We ran DFT-PBEsol on tetragonal CuGaSe$_4$Sn [#82] (temperature: 300) and found that its largest principal value of the PBEsol BTE lattice thermal conductivity tensor at 300 K is 4.42 W/(m·K), its average lattice thermal conductivity of the isotopically pure crystal at 300 K (BTE, PBEsol) is 4.23 W/(m·K), its four-phonon scattering fraction for heat-carrying phonons at 300 K (BTE, PBEsol) is 10.1 %, its phonon mean free path at 50% cumulative lattice thermal conductivity at 300 K (BTE, PBEsol) is 62.8 nm, its a-axis lattice thermal conductivity at 300 K (BTE, PBEsol) is 4.01 W/(m·K) and its BTE-calculated LTC parallel to the b axis at 300 K using the PBEsol functional is 4.01 W/(m·K).